Computed values

LiAg₃Ru₂O₆ (C2/m), at 600 kelvin
functional: r²SCAN
lattice thermal conductivity κL: 4.1 W/(m K)
isotope-pure lattice thermal conductivity (LTC): 4.1 W/(m K)
phonon thermal conductivity for a grain size of 100 nm: 3.1 W/(m K)
thermal diffusivity of the lattice: 1.3 mm²/s
isochoric heat capacity Cv: 3.18 MJ/(m³ K)
mode-heat-capacity-weighted average anharmonic linewidth as a percentage of frequency: 5.6

CuInGa₃ (P2₁/m)
functional: r²SCAN
resistivity × MFP, worst axis: 14.5 ×10⁻¹⁶ Ω m²

Ti6MnGa3 (P21/m)
functional: r²SCAN
Ti 3d partial density of states at the Fermi level per eV per Ti atom: 0.71
Mn 3d partial density of states at the Fermi level per eV per Mn atom: 0.20
Ga 4s partial density of states at the Fermi level per eV per Ga atom: 0.004
Ga 4p partial density of states at the Fermi level per eV per Ga atom: 0.10

niobium tin carbide MAX phase
functional: r²SCAN
G_iso: 83.3 GPa
ν (polycrystalline): 0.289
elastic tensor component C11: 260 GPa
elastic tensor component C12: 103 GPa
elastic tensor component C33: 266 GPa
elastic tensor component C44: 106 GPa